Simulation summary

We ran r2SCAN+rVV10 on KAlF4(001) on a monoclinic BiVO4(010) substrate and found that its interface separation energy is 0.269 J/m2, its shortest nearest-neighbour distance across the interface is 2.79 Å and its dipole potential step across the interface is -0.547 eV.
When RbHoO2(10-14) on a Cu2O(110) substrate, fit 2 is calculated with r2SCAN+rVV10, the interface separation energy is 1.32 J/m2, the shortest nearest-neighbour distance across the interface is 1.84 Å and the dipole potential step across the interface is -2.18 eV.
When Ti3SiC2(0001) on a Pd(111) substrate is calculated with r2SCAN+rVV10, the interface separation energy is 5.55 J/m2, the shortest nearest-neighbour distance across the interface is 2.35 Å and the V_CPD is -0.582 eV.
When Ru4Si3(001) on a CaS(100) substrate is calculated with r2SCAN+rVV10 (remark: this method failed a lab check: work of separation), the interface separation energy is 1.48 J/m2.